Q: What does DFT (r2SCAN) give for tetragonal HfNi4As2 in No. 136?
A: The plasma energy ħω_p is 3.4 eV, the v_F,rms is 0.26 ×10⁶ m/s, the sum of the spin-up and spin-down DOS at the Fermi energy is 0.88 per eV per atom, the dimensionless electron–phonon coupling (EPC) strength λ is 0.45, the transport EPC parameter is 0.47 and the phonon energy at which the cumulative transport electron-phonon coupling reaches half its total is 15 meV.

Task: estimate the DFT (r2SCAN) result for NaPt3B in P6/mmm.
Answer: plasma energy ħω_p 5.4 eV, v_F,rms 0.78 ×10⁶ m/s, sum of the spin-up and spin-down DOS at the Fermi energy 0.28 per eV per atom, dimensionless electron–phonon coupling (EPC) strength λ 0.21, transport EPC parameter 0.21 and phonon energy at which the cumulative transport electron-phonon coupling reaches half its total 11 meV

Task: estimate the DFT (r2SCAN) result for Cu3Ti-type Cu3Sn.
Answer: plasma energy ħω_p 7.5 eV, v_F,rms 1.10 ×10⁶ m/s, sum of the spin-up and spin-down DOS at the Fermi energy 0.25 per eV per atom, dimensionless electron–phonon coupling (EPC) strength λ 0.28, transport EPC parameter 0.30 and phonon energy at which the cumulative transport electron-phonon coupling reaches half its total 13 meV

Q: What does DFT (r2SCAN) give for cubic Tb4Rh7Sb6 in No. 229?
A: The plasma energy ħω_p is 2.6 eV, the v_F,rms is 0.33 ×10⁶ m/s, the sum of the spin-up and spin-down DOS at the Fermi energy is 0.47 per eV per atom, the dimensionless electron–phonon coupling (EPC) strength λ is 0.46, the transport EPC parameter is 0.49 and the phonon energy at which the cumulative transport electron-phonon coupling reaches half its total is 12 meV.

Task: estimate the PBEsol + SOC result for Sr2MgAu4Al3 in P-4m2.
Answer: plasma energy ħω_p 4.3 eV, v_F,rms 0.53 ×10⁶ m/s, Allen–Dynes logarithmically averaged phonon energy 7.5 meV, root-mean-square phonon energy ħω_2 weighted by electron–phonon coupling 14 meV, EPC constant λ × second moment of the phonon energy ⟨ω²⟩ 120 meV² and energy below which phonons contribute 50% of the EPC constant λ 6.5 meV

Q: What does DFT (r2SCAN) give for tetragonal SmB2C2 in No. 127?
A: The a-axis plasma energy is 5.2 eV and the Drude plasma energy ħω_p in the c direction is 5.1 eV.

Q: What does DFT (r2SCAN) give for orthorhombic Ca2NiPt2 in No. 71?
A: The plasma energy ħω_p is 3.5 eV, the v_F,rms is 0.47 ×10⁶ m/s, the sum of the spin-up and spin-down DOS at the Fermi energy is 0.41 per eV per atom, the dimensionless electron–phonon coupling (EPC) strength λ is 0.17, the transport EPC parameter is 0.16 and the phonon energy at which the cumulative transport electron-phonon coupling reaches half its total is 12 meV.

Task: estimate the PBEsol + SOC result for Ca2Pt3Zn in R-3m.
Answer: plasma energy ħω_p 3.5 eV, v_F,rms 0.52 ×10⁶ m/s, Allen–Dynes logarithmically averaged phonon energy 13 meV, root-mean-square phonon energy ħω_2 weighted by electron–phonon coupling 15 meV, EPC constant λ × second moment of the phonon energy ⟨ω²⟩ 42 meV² and energy below which phonons contribute 50% of the EPC constant λ 12 meV

Task: estimate the DFT (r2SCAN) result for YPdSn in P-62m.
Answer: plasma energy ħω_p 3.0 eV, v_F,rms 0.47 ×10⁶ m/s, sum of the spin-up and spin-down DOS at the Fermi energy 0.34 per eV per atom, dimensionless electron–phonon coupling (EPC) strength λ 0.21, transport EPC parameter 0.24 and phonon energy at which the cumulative transport electron-phonon coupling reaches half its total 12 meV

Q: What does DFT (r2SCAN) give for hexagonal NdPdAs in No. 194?
A: The a-axis plasma energy is 2.2 eV and the Drude plasma energy ħω_p in the c direction is 1.2 eV.

Q: What does DFT (r2SCAN) give for hexagonal rhodium monoboride?
A: The plasma energy ħω_p is 4.8 eV, the v_F,rms is 0.84 ×10⁶ m/s, the Allen–Dynes logarithmically averaged phonon energy is 24 meV, the root-mean-square phonon energy ħω_2 weighted by electron–phonon coupling is 37 meV, the EPC constant λ × second moment of the phonon energy ⟨ω²⟩ is 230 meV² and the energy below which phonons contribute 50% of the EPC constant λ is 22 meV.

Q: What does DFT (r2SCAN) give for CaCu4Al8 in I4/mmm?
A: The a-axis plasma energy is 4.6 eV and the Drude plasma energy ħω_p in the c direction is 4.6 eV.

Q: What does DFT (r2SCAN) give for tetragonal PdTeI in No. 131?
A: The plasma energy ħω_p is 3.9 eV, the v_F,rms is 0.85 ×10⁶ m/s, the Allen–Dynes logarithmically averaged phonon energy is 6.7 meV, the root-mean-square phonon energy ħω_2 weighted by electron–phonon coupling is 8.7 meV, the EPC constant λ × second moment of the phonon energy ⟨ω²⟩ is 45 meV² and the energy below which phonons contribute 50% of the EPC constant λ is 6.3 meV.

Task: estimate the PBEsol + SOC result for hexagonal MgAu2Ga in No. 194.
Answer: plasma energy ħω_p 6.1 eV, v_F,rms 1.07 ×10⁶ m/s, sum of the spin-up and spin-down DOS at the Fermi energy 0.22 per eV per atom, dimensionless electron–phonon coupling (EPC) strength λ 0.29, transport EPC parameter 0.30 and phonon energy at which the cumulative transport electron-phonon coupling reaches half its total 8.7 meV

Q: What does DFT (r2SCAN) give for Sr2NiCuSb2 in P-6m2?
A: The a-axis plasma energy is 3.8 eV and the Drude plasma energy ħω_p in the c direction is 0.55 eV.

Task: estimate the DFT (r2SCAN) result for hexagonal SmCuPb in No. 186.
Answer: plasma energy ħω_p 1.8 eV, v_F,rms 0.48 ×10⁶ m/s, Allen–Dynes logarithmically averaged phonon energy 11 meV, root-mean-square phonon energy ħω_2 weighted by electron–phonon coupling 12 meV, EPC constant λ × second moment of the phonon energy ⟨ω²⟩ 13 meV² and energy below which phonons contribute 50% of the EPC constant λ 12 meV

Q: What does DFT (r2SCAN) give for ScGe3 in Cmcm?
A: The plasma energy ħω_p is 5.4 eV, the v_F,rms is 0.81 ×10⁶ m/s, the Allen–Dynes logarithmically averaged phonon energy is 17 meV, the root-mean-square phonon energy ħω_2 weighted by electron–phonon coupling is 19 meV, the EPC constant λ × second moment of the phonon energy ⟨ω²⟩ is 180 meV² and the energy below which phonons contribute 50% of the EPC constant λ is 16 meV.

Task: estimate the DFT (r2SCAN) result for hexagonal DyCuGe in No. 186.
Answer: plasma energy ħω_p 2.2 eV, v_F,rms 0.47 ×10⁶ m/s, sum of the spin-up and spin-down DOS at the Fermi energy 0.15 per eV per atom, dimensionless electron–phonon coupling (EPC) strength λ 0.14, transport EPC parameter 0.15 and phonon energy at which the cumulative transport electron-phonon coupling reaches half its total 15 meV

Q: What does DFT (r2SCAN) give for orthorhombic Y3Zn11 in No. 71?
A: The plasma energy ħω_p is 4.2 eV, the v_F,rms is 0.54 ×10⁶ m/s, the sum of the spin-up and spin-down DOS at the Fermi energy is 0.41 per eV per atom, the dimensionless electron–phonon coupling (EPC) strength λ is 0.45, the transport EPC parameter is 0.47 and the phonon energy at which the cumulative transport electron-phonon coupling reaches half its total is 12 meV.

Task: estimate the DFT (r2SCAN) result for tetragonal TaRh2Zn in No. 139.
Answer: plasma energy ħω_p 5.0 eV, v_F,rms 0.70 ×10⁶ m/s, Allen–Dynes logarithmically averaged phonon energy 14 meV, root-mean-square phonon energy ħω_2 weighted by electron–phonon coupling 16 meV, EPC constant λ × second moment of the phonon energy ⟨ω²⟩ 68 meV² and energy below which phonons contribute 50% of the EPC constant λ 15 meV

Q: What does PBEsol + SOC give for trigonal BaLa2Te3 in No. 164?
A: The a-axis plasma energy is 3.2 eV and the Drude plasma energy ħω_p in the c direction is 2.3 eV.

Q: What does DFT (r2SCAN) give for tetragonal Ta4CoP in No. 124?
A: The a-axis plasma energy is 1.9 eV and the Drude plasma energy ħω_p in the c direction is 2.2 eV.

Q: What does DFT (r2SCAN) give for tetragonal BaCuIn3 in No. 107?
A: The plasma energy ħω_p is 5.4 eV, the v_F,rms is 0.87 ×10⁶ m/s, the sum of the spin-up and spin-down DOS at the Fermi energy is 0.39 per eV per atom, the dimensionless electron–phonon coupling (EPC) strength λ is 0.39, the transport EPC parameter is 0.37 and the phonon energy at which the cumulative transport electron-phonon coupling reaches half its total is 9.9 meV.

Task: estimate the DFT (r2SCAN) result for tetragonal ScIr2In in No. 123.
Answer: a-axis plasma energy 3.0 eV and Drude plasma energy ħω_p in the c direction 3.9 eV